Calculated properties

## Ag$_{2}$InAlTe$_{4}$ (silver indium aluminum telluride) (#82), Sn$_{\mathrm{In}}$, at the allowed chemical potentials that minimize its formation energy
r2SCAN+rVV10 with HSE06 band edges results
defect formation energy at mid-gap: 0.69 eV

## CsTl$_{2}$InCl$_{4}$ (cesium thallium indium chloride) (#10)
r2SCAN+rVV10 results
effective electron mass m*$_{e}$ (∥ [101]): 0.32 m0
b-axis electron effective mass: 0.34 m0
effective electron mass m*$_{e}$ (∥ [10$\bar{1}$]): 1.7 m0

## Fr$_{2}$KCrCl$_{6}$ (francium potassium chromium chloride) (#225)
r2SCAN+U+rVV10 results
minimum chromium–chlorine bond distance d$_{min}$: 2.36 Å
minimum potassium–chlorine bond distance d$_{min}$: 2.96 Å
minimum francium–chlorine bond distance d$_{min}$: 3.77 Å

## LaIrSi$_{2}$ (lanthanum iridium silicide) (#166)
DFT-r2SCAN results
minimum iridium–silicon bond distance d$_{min}$: 2.45 Å
minimum lanthanum–silicon bond distance d$_{min}$: 3.11 Å

## zinc-blende gallium antimonide, under biaxial strain of -2% in the (001) plane
r2SCAN+D4 results
strain energy E$_{s}$: 6.699 meV per atom
average in-plane normal stress (+ tensile, − compressive): -1.977 GPa

## Cr-Fe-Co-Pb compound CrFeCoPb (#216)
DFT-HSE06 results
remark: doubtful
lowest ω$_{opt}$(Γ) (< 0 if imaginary): 20.38 cm^-1

## LuPtAs (lutetium platinum arsenide) (#194)
DFT-r2SCAN results
ω$_{p}$: 3.42 eV
root-mean-square Fermi velocity: 6.46 ×10⁵ m/s
product of resistivity and mean free path: 28.3 ×10⁻¹⁶ Ω m²
ω$_{p}$,min: 2.77 eV
max. plasma freq.: 4.44 eV
resistivity scaling figure of merit ρλ for the best axis: 16.3 ×10⁻¹⁶ Ω m²

## Er-Ga-Al compound Er$_{2}$GaAl$_{3}$ (#166), (02$\bar{2}$1) surface
DFT-r2SCAN results
workfunction: 3.72 eV

## Ca-Zn-Ga compound CaZn$_{11}$Ga (#12)
DFT-r2SCAN results
calcium electric field gradient (V$_{zz}$): 0.55 ×10²¹ V/m²
calcium electric field gradient (EFG) asymmetry parameter: 0.36
Ca quadrupolar coupling constant C$_{Q}$ (absolute value): 0.542 MHz
highest Ca NQR frequency: 0.115 MHz
gallium electric field gradient (V$_{zz}$): -2.10 ×10²¹ V/m²
gallium electric field gradient (EFG) asymmetry parameter: 0.43

## As$_{3}$BIn$_{4}$P$_{2}$ (#160)
DFT-HSE06 results
calculated bandgap: 0.00 eV

## K8At5Br3 (R-3m), Ba on K's site, site 6c at 0 0 0.26
r2SCAN+rVV10 with HSE06 band edges results
charge-state transition level (+1/0) referenced to the VBM: 3.85 eV
charge-state transition level (+1/0) under the CBM: 0.16 eV

## NiFe$_{2}$Se$_{4}$ (nickel iron selenide) (#12)
DFT-r2SCAN results
minimum iron–selenium bond distance d$_{min}$: 2.41 Å
minimum nickel–selenium bond distance d$_{min}$: 2.48 Å